Crystal  Space group  Case  Method  Remark  Result
Br5CaCuNa2  Cmc2_1, #36  -  r²SCAN+rVV10  -  principal EFG component Vzz at the Ca site 0.161 ×10²¹ V/m²; ηQ(Ca) 0.30; unsigned quadrupole coupling constant (QCC) of Ca 0.159 MHz; highest Ca NQR frequency 0.034 MHz; principal EFG component Vzz at the Cu site 1.96 ×10²¹ V/m²; ηQ(Cu) 0.57
Au4Mg3Zn2  C2/m, #12  -  DFT-r2SCAN  -  average Bader volume of Mg 5.8 Å3; average Bader volume of Au 26.1 Å3; average Bader volume of Zn 14.9 Å3
Co2Pt3V  Cmmm, #65  -  DFT-r2SCAN  -  magnitude of the spin contribution to the vanadium magnetic moment in the presence of SOC 1.43 Bohr magnetons; magnitude of the spin contribution to the platinum magnetic moment in the presence of SOC 0.20 Bohr magnetons; net spin magnetic moment including spin–orbit interaction 2.91 μB per formula unit
Li3Mg2O6Sb  C2/m, #12  -  DFT-HSE06  -  calculated direct band gap 5.83 eV; calculated band gap in the presence of spin-orbit coupling 5.70 eV; calculated Eg^dir (with SOC) 5.83 eV
B2FeLi2MnO6  Cc, #9  -  DFT-HSE06  -  calculated direct band gap 3.83 eV
GdI6In  C2, #5  155Gd Mössbauer spectrum  r²SCAN+rVV10  -  Gd isomer shift relative to the SmPd3 source 0.51 mm/s; eQV_zz(Gd) 0.38 mm/s; principal EFG component Vzz at the Gd site 0.87 ×10²¹ V/m²; ηQ(Gd) 0.48
Co3Fe  Immm, #71  -  r²SCAN + spin-orbit coupling  -  magnetocrystalline anisotropy energy per unit volume 0.14 MJ/m³; μ₀H_K 0.16 T; hardness parameter κ 0.19; upper limit of the energy product 260 kJ/m³; spin-only magnetisation 2.24 T
BrOYb  P4/nmm, #129  at T = 300 K  r²SCAN+rVV10  -  κL along a 8.6 W/(m·K); κL along b 8.6 W/(m·K); phonon thermal conductivity parallel to c 0.64 W/(m·K)
PtSeS/GaGeTe bilayer  -  -  HSE06 with r²SCAN's spin-orbit shift  -  calculated Eg(GaGeTe) 1.58 eV; calculated Eg(PtSeS) 2.11 eV
InGa3N4  P-43m  interstitial N  DFT-HSE06  -  charge-state transition level (1+/2+) referenced to the VBM 0.66 eV; charge-state transition level (1+/2+) under the CBM 1.48 eV; charge-state transition level (0/1+) referenced to the VBM 1.65 eV; charge-state transition level (0/1+) under the CBM 0.49 eV
SrPt2Al  R-3m  -  r²SCAN with the coupling to phonons  -  r2SCAN Sommerfeld coefficient 4.73 mJ/(mol K²)
FeGe2PdY  I-4m2, #119  -  DFT-r2SCAN  -  DOS(EF) 0.39 per eV per atom
ClF2Na3  P-3m1, #164  -  DFT-PBEsol  -  wavenumber of the lowest-lying optical phonon at the Brillouin zone centre (negative if imaginary) 105.4 cm⁻¹; average high-frequency dielectric constant 2.199; n_avg (long-wavelength limit, mean over directions) 1.483; birefringence Δn (ne − no) -0.025
CoLi2O8W2  P-1, #2  at T = 300 K  r²SCAN+U  -  phonon frequency at 50% of cumulative κ_lat (grain size 100 nm) 76 cm⁻¹; phonon frequency at 90% of cumulative κ_lat (grain size 100 nm) 314 cm⁻¹
Hg5SSe4  R3m, #160  electrons  HSE06 + spin-orbit coupling  -  Seebeck coefficient (1e+18 cm⁻³ doping, 600 K) -80 μV/K; Seebeck coefficient (1e+19 cm⁻³ doping, 600 K) -82 μV/K
Ba4HfO6  R-3c  -  DFT-HSE06  -  calculated direct band gap 4.51 eV; calculated band gap in the presence of spin-orbit coupling 4.50 eV; calculated Eg^dir (with SOC) 4.50 eV
BaF6Sn  R-3, #148  K_Ba  r²SCAN with HSE06 band edges  further charges may be stable  ZPL energy for electron capture by the 0 charge state 5.59 eV; lattice relaxation energy for electron capture by the 0 charge state 2.77 eV; mean phonon energy of the q → q − 1 electron-capture transition with q = 0 48 meV; lower bound to the Huang-Rhys S factor for electron capture at a centre in charge state 0 58.1; classical electron capture barrier for charge state 0 0.72 eV; PL peak position for radiative electron capture by the 0 charge state 2.82 eV
Au2HgScSi2  P-6m2, #187  under biaxial strain of +3% in the (0001) plane  DFT-PBEsol  -  calculated energy band gap 0.00 eV
SiGe(110) [F-43m]/ZnSiAs2(110) [I-42d] interface  -  -  r²SCAN+rVV10  -  work of separation (WoS) 2.36 J/m2; shortest interfacial contact distance 2.36 Å
AuF6Pd2  C2/m, #12  -  r²SCAN+rVV10  -  number of electrons in occupied 4d states per Pd atom 8.4; occupied Pd 4d band center relative to the valence band maximum -1.93 eV; number of electrons in occupied 5d states per Au atom 9.2; occupied Au 5d band center relative to the valence band maximum -3.20 eV; number of electrons in occupied 2p states per F atom 5.6; occupied F 2p band center relative to the valence band maximum -5.14 eV
BaPdAs  P-6m2  -  r²SCAN+rVV10  -  ε2^inter(0.5 eV) 1.2; ε2^inter(0.75 eV) 4.9; ε2^inter(1 eV) 29; ε2^inter(1.25 eV) 5.8; ε2^inter(1.5 eV) 2.3; ε2^inter(2 eV) 14
Li3Np2RhSe6  C2/m, #12  -  r²SCAN shifted to the HSE06 gap  -  refractive index along the b axis at 589 nm 2.53; refractive index at 589 nm for light polarized almost perpendicular to the bc plane 2.67; n (λ = 589 nm, E at 3° to c) 2.73
Ca3Ge3Pt  C2/m, #12  -  DFT-r2SCAN  -  ε2^inter(0.5 eV) 20; ε2^inter(0.75 eV) 15; ε2^inter(1 eV) 15; ε2^inter(1.25 eV) 12; ε2^inter(1.5 eV) 11; ε2^inter(2 eV) 12
Nb2O5(110) covered by Cu(111)  -  -  r²SCAN+rVV10 with HSE06 band edges  -  Schottky barrier to the conduction band 1.09 eV